Computed values

Formula; Space group; Functional; Result
Sc4AuC2As; P-6m2; r²SCAN; "occupation n_3d per Sc atom 1.7; occupation n_5d per Au atom 9.7; occupied Au 5d band centre relative to E_F -5.07 eV; occupation n_2p per C atom 3.5; occupied C 2p band centre relative to E_F -2.16 eV; occupation n_4s per As atom 1.6"
C18H14CuN8; P-1; r2SCAN+rVV10; "occupation n_1s per H atom 0.7; mean energy of the filled hydrogen 1s states measured from the valence band edge -5.86 eV"